DFT results

r2SCAN run on Ba3InCl3F6 (P63/m) finished: rms atomic displacement of barium per Cartesian direction at 298 K = 0.099 Å, rms atomic displacement of indium per Cartesian direction at 298 K = 0.092 Å, rms atomic displacement of chlorine per Cartesian direction at 298 K = 0.136 Å, rms atomic displacement of fluorine per Cartesian direction at 298 K = 0.118 Å
r2SCAN run on Ba2MgO3 (C2/c) finished: rms atomic displacement of barium per Cartesian direction at 298 K = 0.093 Å, rms atomic displacement of magnesium per Cartesian direction at 298 K = 0.080 Å, rms atomic displacement of oxygen per Cartesian direction at 298 K = 0.107 Å
r2SCAN+U run on manganese zirconium tin oxide (Mn2ZrSnO6) (R3) finished: rms atomic displacement of manganese per Cartesian direction at 298 K = 0.080 Å, rms atomic displacement of zirconium per Cartesian direction at 298 K = 0.060 Å, rms atomic displacement of tin per Cartesian direction at 298 K = 0.056 Å, rms atomic displacement of oxygen per Cartesian direction at 298 K = 0.079 Å
r2SCAN+rVV10 run on BaZnOTe (P63mc) finished: rms atomic displacement of barium per Cartesian direction at 298 K = 0.115 Å, rms atomic displacement of zinc per Cartesian direction at 298 K = 0.121 Å, rms atomic displacement of oxygen per Cartesian direction at 298 K = 0.117 Å, rms atomic displacement of tellurium per Cartesian direction at 298 K = 0.111 Å
r2SCAN run on CsCl-type YbIn finished: rms atomic displacement of ytterbium per Cartesian direction at 298 K = 0.116 Å, rms atomic displacement of indium per Cartesian direction at 298 K = 0.122 Å
r2SCAN run on LiYP4O12 (C2/c) finished: rms atomic displacement of lithium per Cartesian direction at 298 K = 0.114 Å, rms atomic displacement of yttrium per Cartesian direction at 298 K = 0.076 Å, rms atomic displacement of phosphorus per Cartesian direction at 298 K = 0.075 Å, rms atomic displacement of oxygen per Cartesian direction at 298 K = 0.100 Å
r2SCAN+U run on CaNi(CO3)2 (R-3) finished: rms atomic displacement of calcium per Cartesian direction at 298 K = 0.087 Å, rms atomic displacement of nickel per Cartesian direction at 298 K = 0.076 Å, rms atomic displacement of carbon per Cartesian direction at 298 K = 0.079 Å, rms atomic displacement of oxygen per Cartesian direction at 298 K = 0.096 Å
r2SCAN+U run on Li2BaMnV2O8 (P-3) finished: rms atomic displacement of lithium per Cartesian direction at 298 K = 0.110 Å, rms atomic displacement of barium per Cartesian direction at 298 K = 0.091 Å, rms atomic displacement of manganese per Cartesian direction at 298 K = 0.080 Å, rms atomic displacement of vanadium per Cartesian direction at 298 K = 0.072 Å, rms atomic displacement of oxygen per Cartesian direction at 298 K = 0.097 Å
r2SCAN run on NdMnSbO (P4/nmm) finished: rms atomic displacement of neodymium per Cartesian direction at 298 K = 0.082 Å, rms atomic displacement of manganese per Cartesian direction at 298 K = 0.101 Å, rms atomic displacement of antimony per Cartesian direction at 298 K = 0.095 Å, rms atomic displacement of oxygen per Cartesian direction at 298 K = 0.085 Å
r2SCAN+U run on YNi2SbO6 (R3) finished: rms atomic displacement of yttrium per Cartesian direction at 298 K = 0.067 Å, rms atomic displacement of nickel per Cartesian direction at 298 K = 0.067 Å, rms atomic displacement of antimony per Cartesian direction at 298 K = 0.054 Å, rms atomic displacement of oxygen per Cartesian direction at 298 K = 0.074 Å
r2SCAN run on barium lanthanum tungsten oxide (BaLa2WO7) (P21/c) finished: rms atomic displacement of barium per Cartesian direction at 298 K = 0.089 Å, rms atomic displacement of lanthanum per Cartesian direction at 298 K = 0.072 Å, rms atomic displacement of tungsten per Cartesian direction at 298 K = 0.063 Å, rms atomic displacement of oxygen per Cartesian direction at 298 K = 0.092 Å
r2SCAN+rVV10 run on strontium calcium sulfide (Sr5CaS6) (C2/m) finished: rms atomic displacement of strontium per Cartesian direction at 298 K = 0.090 Å, rms atomic displacement of calcium per Cartesian direction at 298 K = 0.096 Å, rms atomic displacement of sulfur per Cartesian direction at 298 K = 0.092 Å
r2SCAN run on strontium magnesium silicide (SrMg3Si2) (C2/m) finished: rms atomic displacement of strontium per Cartesian direction at 298 K = 0.106 Å, rms atomic displacement of magnesium per Cartesian direction at 298 K = 0.105 Å, rms atomic displacement of silicon per Cartesian direction at 298 K = 0.095 Å
r2SCAN run on gadolinium hafnium oxide (Gd4Hf3O12) (P-1) finished: rms atomic displacement of gadolinium per Cartesian direction at 298 K = 0.062 Å, rms atomic displacement of hafnium per Cartesian direction at 298 K = 0.058 Å, rms atomic displacement of oxygen per Cartesian direction at 298 K = 0.076 Å
r2SCAN+U run on CoRhAsO6 (P-31c) finished: rms atomic displacement of cobalt per Cartesian direction at 298 K = 0.069 Å, rms atomic displacement of rhodium per Cartesian direction at 298 K = 0.052 Å, rms atomic displacement of arsenic per Cartesian direction at 298 K = 0.057 Å, rms atomic displacement of oxygen per Cartesian direction at 298 K = 0.069 Å
r2SCAN+rVV10 run on CdAlSbS (R3m) finished: rms atomic displacement of cadmium per Cartesian direction at 298 K = 0.130 Å, rms atomic displacement of aluminum per Cartesian direction at 298 K = 0.108 Å, rms atomic displacement of antimony per Cartesian direction at 298 K = 0.103 Å, rms atomic displacement of sulfur per Cartesian direction at 298 K = 0.110 Å
r2SCAN run on PtSiSb (Pbca) finished: rms atomic displacement of platinum per Cartesian direction at 298 K = 0.059 Å, rms atomic displacement of silicon per Cartesian direction at 298 K = 0.071 Å, rms atomic displacement of antimony per Cartesian direction at 298 K = 0.065 Å
r2SCAN+rVV10 run on Zr2SeS3 (C2/m) finished: rms atomic displacement of zirconium per Cartesian direction at 298 K = 0.106 Å, rms atomic displacement of selenium per Cartesian direction at 298 K = 0.096 Å, rms atomic displacement of sulfur per Cartesian direction at 298 K = 0.097 Å
r2SCAN run on Y3RuO7 (C2221) finished: rms atomic displacement of yttrium per Cartesian direction at 298 K = 0.073 Å, rms atomic displacement of ruthenium per Cartesian direction at 298 K = 0.055 Å, rms atomic displacement of oxygen per Cartesian direction at 298 K = 0.087 Å
r2SCAN run on monoclinic NaSbS2 (C2/c) finished: rms atomic displacement of sodium per Cartesian direction at 298 K = 0.157 Å, rms atomic displacement of antimony per Cartesian direction at 298 K = 0.129 Å, rms atomic displacement of sulfur per Cartesian direction at 298 K = 0.131 Å
r2SCAN run on beta-HfB2O5 finished: rms atomic displacement of hafnium per Cartesian direction at 298 K = 0.049 Å, rms atomic displacement of boron per Cartesian direction at 298 K = 0.056 Å, rms atomic displacement of oxygen per Cartesian direction at 298 K = 0.061 Å
r2SCAN run on BaZn2(BO3)2 (P212121) finished: rms atomic displacement of barium per Cartesian direction at 298 K = 0.109 Å, rms atomic displacement of zinc per Cartesian direction at 298 K = 0.100 Å, rms atomic displacement of boron per Cartesian direction at 298 K = 0.095 Å, rms atomic displacement of oxygen per Cartesian direction at 298 K = 0.120 Å
r2SCAN run on La(CN2)F (Cmcm) finished: rms atomic displacement of lanthanum per Cartesian direction at 298 K = 0.076 Å, rms atomic displacement of carbon per Cartesian direction at 298 K = 0.083 Å, rms atomic displacement of nitrogen per Cartesian direction at 298 K = 0.093 Å, rms atomic displacement of fluorine per Cartesian direction at 298 K = 0.108 Å
r2SCAN+rVV10 run on barium calcium telluride (BaCaTe4) (P4/nbm) finished: rms atomic displacement of barium per Cartesian direction at 298 K = 0.115 Å, rms atomic displacement of calcium per Cartesian direction at 298 K = 0.120 Å, rms atomic displacement of tellurium per Cartesian direction at 298 K = 0.119 Å